{"formula": "hexagonal LiO2Ta", "sg": "P63/mmc, #194", "xc": "r²SCAN", "net magnetic moment [μB/atom]": 0.00}
{"formula": "chalcopyrite MgP2Sn", "xc": "r2SCAN+rVV10", "net magnetic moment [μB/atom]": 0.00}
{"formula": "tetragonal BiPbZr4", "sg": "I4mm, #107", "xc": "r²SCAN", "net magnetic moment [μB/atom]": 0.00}
{"formula": "cubic Bi4Na3", "sg": "I-43d, #220", "xc": "r2SCAN+rVV10", "net magnetic moment [μB/atom]": 0.00}
{"formula": "tetragonal As2Co2Tl", "sg": "I4/mmm, #139", "xc": "r²SCAN", "net magnetic moment [μB/atom]": 0.00}
{"formula": "BiSI", "sg": "P3m1", "xc": "rev-vdW-DF2", "net magnetic moment [μB/atom]": 0.00}
{"formula": "hexagonal CoCsI3", "sg": "P63/mmc, #194", "xc": "GGA-PBE", "net magnetic moment [μB/atom]": 0.00}
{"formula": "rhombohedral Cl3CuZn", "sg": "R-3c, #167", "xc": "r2SCAN+rVV10", "net magnetic moment [μB/atom]": 0.00}
{"formula": "cubic La3NSn", "sg": "Pm-3m, #221", "xc": "HSE", "net magnetic moment [μB/atom]": 0.00}
{"formula": "YAsTe4", "sg": "P4mm", "xc": "r2SCAN+D4", "net magnetic moment [μB/atom]": 0.00}
{"formula": "orthorhombic GeIrU", "sg": "Pnma, #62", "xc": "r²SCAN", "net magnetic moment [μB/atom]": 0.00}
{"formula": "monoclinic Mn2N4Sr3", "sg": "C2, #5", "xc": "r2SCAN+rVV10", "net magnetic moment [μB/atom]": 0.00}
{"formula": "tetragonal Ga2H3Mg3Ni5", "sg": "P4/mmm, #123", "xc": "r²SCAN", "net magnetic moment [μB/atom]": 0.00}
{"formula": "bismuthinite (bismuth sulfide)", "sg": "Pnma, #62", "xc": "r²SCAN", "net magnetic moment [μB/atom]": 0.00}
{"formula": "rhombohedral Al5H4Li5Zn2", "sg": "R-3m, #166", "xc": "r2SCAN+rVV10", "net magnetic moment [μB/atom]": 0.00}
{"formula": "hexagonal In2P2Sr", "sg": "P63/mmc, #194", "xc": "r2SCAN+rVV10", "net magnetic moment [μB/atom]": 0.00}
{"formula": "orthorhombic AgBr (silver bromide)", "sg": "Cmcm, #63", "xc": "r2SCAN+rVV10", "net magnetic moment [μB/atom]": 0.00}
{"formula": "rhombohedral Cl6TeTl2", "sg": "R-3, #148", "xc": "r2SCAN+rVV10", "net magnetic moment [μB/atom]": 0.00}
{"formula": "tetragonal ScSn", "sg": "I41/amd, #141", "xc": "r²SCAN", "net magnetic moment [μB/atom]": 0.00}
{"formula": "tetragonal Ba2F6Zn", "sg": "I4/mmm, #139", "xc": "r2SCAN+rVV10", "net magnetic moment [μB/atom]": 0.00}
{"formula": "orthorhombic AuH2LiO2", "sg": "Ibam, #72", "xc": "r2SCAN+D4", "net magnetic moment [μB/atom]": 0.00}
{"formula": "monoclinic BiLaMn2O6", "sg": "C2, #5", "xc": "r²SCAN", "net magnetic moment [μB/atom]": 0.80}
{"formula": "orthorhombic BaCaGe", "sg": "Pnma, #62", "xc": "r²SCAN", "net magnetic moment [μB/atom]": 0.00}
{"formula": "monoclinic As4Ba3CuNb", "sg": "P21/m, #11", "xc": "HSE", "net magnetic moment [μB/atom]": 0.00}